Computed values

DFT-r2SCAN run on La3Ir2In4 in P-6, #174 finished: ε″ (interband, 3 eV) = 12, ε″ (interband, 5 eV) = 7.9